When ScNi9Ge2 (P4/mmm) is calculated with r²SCAN, the electronic DOS at the Fermi energy is 0.61 per eV per atom.
When Y2Ni4RuGa3 (P-4m2) is calculated with r²SCAN, the electronic DOS at the Fermi energy is 0.59 per eV per atom.
When Cs2Au2UTe4 (C2/m) is calculated with r2SCAN+rVV10, the electronic DOS at the Fermi energy is 0.28 per eV per atom.
When ZrZnAl (P6₃/mmc) is calculated with r²SCAN, the electronic DOS at the Fermi energy is 0.33 per eV per atom.
When RbAm2Cl8 (C2/m) is calculated with r2SCAN+rVV10, the electronic DOS at the Fermi energy is 0.62 per eV per atom.
We ran r²SCAN on BaNi₃Si₂ (P6₃/mmc) and found that its electronic DOS at the Fermi energy is 0.59 per eV per atom.
We ran r²SCAN on MoMnAs₂ (Pmn2₁) and found that its electronic DOS at the Fermi energy is 0.25 per eV per atom.
When Y₂Cu₃Ga₆ (P-62m) is calculated with r²SCAN, the electronic DOS at the Fermi energy is 0.50 per eV per atom.
When Cr₂C (P-3m1) is calculated with r²SCAN, the electronic DOS at the Fermi energy is 0.71 per eV per atom.
When CaPt₂InSi (P4/nmm) is calculated with r²SCAN, the electronic DOS at the Fermi energy is 0.50 per eV per atom.
We ran r²SCAN on La₂IrZn₇ (P-4m2) and found that its electronic DOS at the Fermi energy is 0.52 per eV per atom.
We ran r²SCAN on La₂AuGe₃ (C2/m) and found that its electronic DOS at the Fermi energy is 0.49 per eV per atom.